Simulation summary

We ran GGA-PBEsol on FeSi-type osmium monosilicide in #198 and found that its unit cell volume (Z = 4) is 106.6 Å³ and its volume per atom is 13.32 Å³.
We ran r²SCAN+rVV10 on Na2CaSnTe4 in #10 and found that its unit-cell volume (Z = 1) is 247.3 Å³.
We ran r2SCAN meta-GGA on Ca6Ti3Ta5N14 in #164 and found that its conventional cell volume is 323.4 Å³ and its number of atoms in the cell is 28.
When RbO2Cl in Cmcm is calculated with MACE-MPA-0 (machine-learned potential), the unit cell volume is 340.1 Å³ and the number of formula units Z is 4.
We ran MS-B86bl on Pb3GeSe4 in #123 and found that its unit cell volume (Z = 1) is 223.8 Å³ and its volume per atom is 27.97 Å³.
When Pt3Ag2Au in P4/mmm is calculated with PET-OMat-S (machine-learned potential), the cell volume V (6 atoms) is 99.53 Å³.
We ran r2SCAN meta-GGA on Ba2V3MoAs4 in #129 and found that its unit cell volume (Z = 2) is 442.4 Å³.
When HfZrTi2O8 in #5 is calculated with GGA-PBEsol, the unit cell volume is 305.3 Å³ and the number of atoms in the cell is 24.
When TlInSn2Cl8 in #2 is calculated with r²SCAN+rVV10, the cell volume V (Z = 1) is 325.6 Å³.
When Li2NdCuOTeS in #59 is calculated with r²SCAN+rVV10, the conventional cell volume is 248.1 Å³ and the number of atoms in the cell is 14.
When La6Ni6P17 in I-43m is calculated with r2SCAN meta-GGA, the unit cell volume is 1060 Å³ and the number of atoms in the cell is 58.
When WMoSe4 in P-6m2 is calculated with PBE+D3(BJ), the unit-cell volume (6 atoms) is 118.6 Å³ and the volume per atom is 19.76 Å³.
When Er2Mo2Si2C in C2/m is calculated with r2SCAN meta-GGA, the volume of the conventional unit cell (Z = 2) is 240.2 Å³ and the volume per atom is 17.16 Å³.
When ZnGe(PO4)2 in #154 is calculated with r²SCAN+rVV10, the unit-cell volume (Z = 3) is 447.5 Å³.
We ran GGA-PBEsol on BiMg2VO6 in #62 and found that its cell volume V (Z = 4) is 526.0 Å³.
We ran GGA-PBEsol on Na2Sb2TeSe3 in #6 and found that its conventional cell volume is 213.4 Å³ and its number of atoms in the cell is 8.
We ran r2SCAN meta-GGA on CuInSn in #129 and found that its unit cell volume (Z = 2) is 128.5 Å³.
We ran MS-B86bl on Zr4RuRh in #123 and found that its cell volume is 114.6 Å³ and its number of atoms in the cell is 6.
When Cu3SbSe4 in #215 is calculated with r2SCAN meta-GGA, the volume of the unit cell is 181.1 Å³ and the number of formula units Z is 1.
When HfFeOs2Al2 in #164 is calculated with r2SCAN meta-GGA, the volume of the unit cell is 87.36 Å³, the number of formula units Z is 1 and the volume per atom is 14.56 Å³.
We ran SG4 on Ga2VPO8 in #81 and found that its volume of the conventional unit cell is 207.0 Å³, its number of formula units Z is 1 and its volume per atom is 17.25 Å³.
We ran rigid-ion Morse (force field) on magnesium orthogermanate (Mg2GeO4) in #74 and found that its unit-cell volume is 590.9 Å³, its number of formula units Z is 8 and its volume per atom is 10.55 Å³.
When RuSe2 in Pa-3 is calculated with GGA-PBE, the volume of the conventional unit cell is 215.7 Å³ and the number of atoms in the cell is 12.
When Fe2PtPd2Ni2 in #12 is calculated with r2SCAN meta-GGA, the unit cell volume (Z = 2) is 183.6 Å³.